Simulation summary

Within WC, SiZr₃ (space group I4/mmm) is found to have a density of states within about 0.2 eV of the Fermi level of 1.018 states/eV per atom and a mean Fermi velocity of 3.036 10⁵ m/s.